DFT results

Y<sub>2</sub>RhSb (P2<sub>1</sub>/m)
functional: r2SCAN meta-GGA
energy above the convex hull: 64 meV/atom
atomization energy per atom: 5.13 eV atom⁻¹
density of states at the Fermi level: 0.20 per eV per atom
bare Sommerfeld coefficient: 1.88 mJ/(mol K²)
theoretical density: 6.80 g/cm^3
formation energy per atom including spin-orbit coupling: -1.072 eV atom⁻¹

Ba3CrN3 (P63/m)
functional: PBEsol+DMFT
electronic specific heat coefficient: 4.004 mJ/(mol K²)

TiV<sub>2</sub>W<sub>2</sub> (P2<sub>1</sub>/m)
functional: r2SCAN meta-GGA
energy above the convex hull: 51 meV/atom
atomization energy per atom: 6.01 eV atom⁻¹
density of states at the Fermi level: 1.05 per eV per atom
bare Sommerfeld coefficient: 12.40 mJ/(mol K²)
theoretical density: 11.49 g/cm^3
formation energy per atom including spin-orbit coupling: -0.005 eV atom⁻¹

Co<sub>3</sub>Zn<sub>2</sub>Ge (C2/m)
functional: r2SCAN meta-GGA
energy above the convex hull: 56 meV/atom
atomization energy per atom: 3.52 eV atom⁻¹
density of states at the Fermi level: 0.35 per eV per atom
bare Sommerfeld coefficient: 4.92 mJ/(mol K²)
theoretical density: 9.05 g/cm^3

BaZn<sub>6</sub>Si<sub>2</sub> (P4/mmm)
functional: r2SCAN meta-GGA
energy above the convex hull: 122 meV/atom
atomization energy per atom: 2.37 eV atom⁻¹
density of states at the Fermi level: 0.18 per eV per atom
bare Sommerfeld coefficient: 3.87 mJ/(mol K²)
theoretical density: 6.01 g/cm^3

Pt2In3
functional: r2SCAN meta-GGA
reaction volume change ΔV/V<sub>0</sub> (elements → compound): -8.05 %
formation enthalpy ΔH<sub>f</sub>: -289.5 kJ/mol
energy relative to competing phases: 0.70 kJ/mol
Young's modulus (Y): 126 GPa
modulus of hydrostatic compression: 128 GPa
rigidity modulus: 47 GPa

alpha-silver gallate (AgGaO2)
functional: DFT (PBEsol)
mean linear expansion coefficient α at 300 K: 7.941 ppm/K
macroscopic Grüneisen parameter at 300 K: 1.296
isobaric heat capacity at 300 K: 80.64 J/(mol K)
S at 298.15 K: 89.24 J/(mol K)

TiSn (Pnma)
functional: r2SCAN meta-GGA
energy above the convex hull: 181 meV/atom
atomization energy per atom: 4.16 eV atom⁻¹
density of states at the Fermi level: 0.31 per eV per atom
bare Sommerfeld coefficient: 1.46 mJ/(mol K²)
theoretical density: 6.85 g/cm^3
formation energy per atom including spin-orbit coupling: -0.188 eV atom⁻¹